Calculated properties

Calculations on rhombohedral ZnCd4S3Te2 [R3m, No. 160] with DFT-r2SCAN yield a conventional cell volume (hexagonal axes) of 834.9 Å³, a number of formula units Z of 3 and a volume per atom of 27.83 Å³.
Calculations on CsCl-type HgLa [Pm-3m, No. 221] with DFT-PBEsol yield a conventional cell volume (2 atoms) of 56.97 Å³ and a volume per atom of 28.48 Å³.
Calculations on orthorhombic InTl2Hg [Cmmm, No. 65] with DFT-r2SCAN yield a conventional cell volume of 227.3 Å³ and a number of atoms in the cell of 8.
With DFT-PBEsol, we obtain for orthorhombic Rb4K8SbAsBi2 [Imm2, No. 44] a conventional cell volume of 1412 Å³ and a number of formula units Z of 2.